Computed values

Task: estimate the OFR2 result for tetragonal Hg$_2$PbGeP$_4$ (I$\bar{4}$).
Answer: conventional cell volume 391.0 Å³ and number of formula units Z 2

Task: estimate the DFT (PBEsol) result for orthorhombic Ga$_5$N$_2$Sb$_3$ (Imm2).
Answer: conventional cell volume (Z = 2) 371.2 Å³

Task: estimate the r2SCAN meta-GGA result for wurtzite AlSb.
Answer: conventional cell volume (4 atoms) 117.7 Å³

Task: estimate the DFT (PBEsol) result for trigonal CsBMo$_2$O$_8$ (P$\bar{3}$m1).
Answer: conventional cell volume (12 atoms) 197.1 Å³ and volume per atom 16.43 Å³

Q: What does r2SCAN meta-GGA give for orthorhombic ZrTiSe$_4$ (Pmmn)?
A: The conventional cell volume is 320.2 Å³ and the number of formula units Z is 2.

Q: What does r2SCAN+D3(BJ) give for triclinic Zr$_4$SeS$_5$Te$_2$ (P1)?
A: The conventional cell volume (12 atoms) is 306.2 Å³.

Task: estimate the MS2 result for cubic ZrMnRhGe (F$\bar{4}$3m).
Answer: conventional cell volume 232.9 Å³ and number of atoms in the cell 16

Task: estimate the DFT (PBEsol) result for orthorhombic InBi (Pmmn).
Answer: conventional cell volume 116.0 Å³ and number of atoms in the cell 4

Task: estimate the r2SCAN meta-GGA result for CdHg4S2Te3 (Cm).
Answer: conventional cell volume 632.0 Å³ and number of formula units Z 2

Task: estimate the r2SCAN meta-GGA result for monoclinic Li$_2$AlBSe$_4$ (C2).
Answer: conventional cell volume (16 atoms) 328.3 Å³ and volume per atom 20.52 Å³

Task: estimate the DFT (PBE) result for tetragonal GeSn$_2$ (I$\bar{4}$m2).
Answer: conventional cell volume (Z = 4) 387.1 Å³

Q: What does r2SCAN meta-GGA give for SrAg3In9 (C2/m)?
A: The conventional cell volume is 631.0 Å³, the number of atoms in the cell is 26 and the volume per atom is 24.27 Å³.